According to MS-PBEl, tetragonal LaTiPt2Ga (No. 119) has a unit cell volume of 198.2 Å³ and a number of atoms in the cell of 10. According to HSE06, monoclinic ordered W0.5Mo0.5Ge2 (No. 12) has a conventional cell volume (12 atoms) of 178.7 Å³. At the r2SCAN level, cubic DyMgCu4 (No. 216) shows a conventional cell volume of 365.3 Å³, a number of formula units Z of 4 and a volume per atom of 15.22 Å³. According to r2SCAN, tetragonal YAg5As (No. 123) has a cell volume of 143.5 Å³, a number of formula units Z of 1 and a volume per atom of 20.50 Å³. At the PBEsol level, tetragonal HfWTe8 (No. 89) shows a unit-cell volume of 287.7 Å³ and a number of atoms in the cell of 10. According to SevenNet-l3i5 (machine-learned potential), LaCo3B4O12 (R32) has a unit-cell volume (hexagonal axes, Z = 3) of 618.0 Å³. At the r2SCAN level, tetragonal Ta2NbSi2 (No. 127) shows a unit-cell volume of 157.2 Å³, a number of formula units Z of 2 and a volume per atom of 15.72 Å³. At the r2SCAN level, tetragonal ScMnPt2 (No. 139) shows a volume of the conventional unit cell of 129.0 Å³ and a number of atoms in the cell of 8.